Simulation summary

r2SCAN meta-GGA gives CaRh2SrZn in Imm2, #44 a reflectivity at 450 nm of 43 %, a reflectivity at 550 nm of 48 %, a reflectivity at 633 nm of 49 % and a reflectivity at 650 nm of 49 %.
r2SCAN meta-GGA gives Ti3Co4In in P4/mmm a reflectivity at 450 nm of 55 %, a reflectivity at 550 nm of 53 %, a reflectivity at 633 nm of 55 % and a reflectivity at 650 nm of 54 %.
r2SCAN+rVV10 predicts that BiGd in Fm-3m, #225 has a reflectivity at 450 nm of 40 %, a reflectivity at 550 nm of 39 %, a reflectivity at 633 nm of 43 % and a reflectivity at 650 nm of 42 %.
r2SCAN+rVV10 gives Br3F2Tl4 in C2/m, #12 a reflectivity at 450 nm of 10 %, a reflectivity at 550 nm of 11 %, a reflectivity at 633 nm of 18 % and a reflectivity at 650 nm of 18 %.
r2SCAN meta-GGA gives HSbSrZn in P4/nmm, #129 a reflectivity at 450 nm of 49 %, a reflectivity at 550 nm of 40 %, a reflectivity at 633 nm of 35 % and a reflectivity at 650 nm of 35 %.
r2SCAN meta-GGA predicts that PtScSi2 in Pnma, #62 has a reflectivity at 450 nm of 42 %, a reflectivity at 550 nm of 48 %, a reflectivity at 633 nm of 47 % and a reflectivity at 650 nm of 46 %.
r2SCAN meta-GGA gives HfRhRuZr in F-43m, #216 a reflectivity at 450 nm of 39 %, a reflectivity at 550 nm of 41 %, a reflectivity at 633 nm of 48 % and a reflectivity at 650 nm of 49 %.
r2SCAN meta-GGA gives FePt2 in Immm, #71 a reflectivity at 450 nm of 64 %, a reflectivity at 550 nm of 63 %, a reflectivity at 633 nm of 64 % and a reflectivity at 650 nm of 65 %.
r2SCAN meta-GGA gives HfCrMn in Imma a reflectivity at 450 nm of 54 %, a reflectivity at 550 nm of 54 %, a reflectivity at 633 nm of 54 % and a reflectivity at 650 nm of 54 %.
r2SCAN meta-GGA predicts that CuGeTb in P63mc, #186 has a reflectivity at 450 nm of 37 %, a reflectivity at 550 nm of 52 %, a reflectivity at 633 nm of 63 % and a reflectivity at 650 nm of 63 %.
r2SCAN meta-GGA predicts that HfRuSi2 in Immm, #71 has a reflectivity at 450 nm of 40 %, a reflectivity at 550 nm of 43 %, a reflectivity at 633 nm of 45 % and a reflectivity at 650 nm of 45 %.
r2SCAN meta-GGA gives Sc10PdAg3 in P63/mmc a reflectivity at 450 nm of 49 %, a reflectivity at 550 nm of 55 %, a reflectivity at 633 nm of 55 % and a reflectivity at 650 nm of 56 %.
r2SCAN meta-GGA gives Ru4Sc5Sn in P4/mmm, #123 a reflectivity at 450 nm of 43 %, a reflectivity at 550 nm of 48 %, a reflectivity at 633 nm of 49 % and a reflectivity at 650 nm of 49 %.
r2SCAN meta-GGA gives AsBiPd4 in P21/m, #11 a reflectivity at 450 nm of 52 %, a reflectivity at 550 nm of 55 %, a reflectivity at 633 nm of 58 % and a reflectivity at 650 nm of 58 %.
r2SCAN meta-GGA predicts that AgBr2F4Pt in C2/m, #12 has a reflectivity at 450 nm of 19 %, a reflectivity at 550 nm of 22 %, a reflectivity at 633 nm of 26 % and a reflectivity at 650 nm of 25 %.
r2SCAN meta-GGA gives B2Hf2Mo in P4/mbm, #127 a reflectivity at 450 nm of 43 %, a reflectivity at 550 nm of 39 %, a reflectivity at 633 nm of 50 % and a reflectivity at 650 nm of 52 %.
r2SCAN meta-GGA predicts that Ca2Ag5Ga5 in Pmmm has a reflectivity at 450 nm of 59 %, a reflectivity at 550 nm of 59 %, a reflectivity at 633 nm of 62 % and a reflectivity at 650 nm of 64 %.
r2SCAN meta-GGA gives Y2PtGa10 in I4/mmm a reflectivity at 450 nm of 62 %, a reflectivity at 550 nm of 63 %, a reflectivity at 633 nm of 63 % and a reflectivity at 650 nm of 63 %.
r2SCAN meta-GGA predicts that SrMgAl2Sn in Imm2 has a reflectivity at 450 nm of 57 %, a reflectivity at 550 nm of 57 %, a reflectivity at 633 nm of 53 % and a reflectivity at 650 nm of 52 %.
r2SCAN meta-GGA gives AlInLa6 in P4/mmm, #123 a reflectivity at 450 nm of 65 %, a reflectivity at 550 nm of 68 %, a reflectivity at 633 nm of 69 % and a reflectivity at 650 nm of 68 %.
r2SCAN meta-GGA predicts that Ge6La4Mg7 in C2/m, #12 has a reflectivity at 450 nm of 50 %, a reflectivity at 550 nm of 49 %, a reflectivity at 633 nm of 50 % and a reflectivity at 650 nm of 50 %.
r2SCAN meta-GGA predicts that AlGa2V6 in P-1, #2 has a reflectivity at 450 nm of 53 %, a reflectivity at 550 nm of 53 %, a reflectivity at 633 nm of 56 % and a reflectivity at 650 nm of 57 %.
r2SCAN meta-GGA predicts that ZnGa8Al2 in P4/mmm has a reflectivity at 450 nm of 93 %, a reflectivity at 550 nm of 93 %, a reflectivity at 633 nm of 93 % and a reflectivity at 650 nm of 93 %.
r2SCAN+rVV10 gives Mo6Te8Y in R-3, #148 a reflectivity at 450 nm of 45 %, a reflectivity at 550 nm of 45 %, a reflectivity at 633 nm of 43 % and a reflectivity at 650 nm of 43 %.
r2SCAN meta-GGA predicts that Ag2Ga2MgZn2 in C2/m, #12 has a reflectivity at 450 nm of 74 %, a reflectivity at 550 nm of 74 %, a reflectivity at 633 nm of 77 % and a reflectivity at 650 nm of 78 %.
r2SCAN meta-GGA gives GaRh2Ti in I4/mmm, #139 a reflectivity at 450 nm of 51 %, a reflectivity at 550 nm of 51 %, a reflectivity at 633 nm of 49 % and a reflectivity at 650 nm of 48 %.
r2SCAN meta-GGA gives CoHfTa in Ima2, #46 a reflectivity at 450 nm of 55 %, a reflectivity at 550 nm of 59 %, a reflectivity at 633 nm of 61 % and a reflectivity at 650 nm of 61 %.
r2SCAN meta-GGA predicts that Ag4Sc3Y in P4/mmm, #123 has a reflectivity at 450 nm of 36 %, a reflectivity at 550 nm of 37 %, a reflectivity at 633 nm of 46 % and a reflectivity at 650 nm of 49 %.
r2SCAN meta-GGA gives BaCa2Mg in I4/mmm, #139 a reflectivity at 450 nm of 52 %, a reflectivity at 550 nm of 45 %, a reflectivity at 633 nm of 66 % and a reflectivity at 650 nm of 68 %.
r2SCAN meta-GGA predicts that LaMgPd in Pmma has a reflectivity at 450 nm of 45 %, a reflectivity at 550 nm of 58 %, a reflectivity at 633 nm of 61 % and a reflectivity at 650 nm of 61 %.
r2SCAN meta-GGA gives Sc2PtAl8 in P4/mmm a reflectivity at 450 nm of 59 %, a reflectivity at 550 nm of 57 %, a reflectivity at 633 nm of 55 % and a reflectivity at 650 nm of 54 %.
r2SCAN meta-GGA predicts that GaIrSr3 in Pmmn, #59 has a reflectivity at 450 nm of 41 %, a reflectivity at 550 nm of 41 %, a reflectivity at 633 nm of 48 % and a reflectivity at 650 nm of 49 %.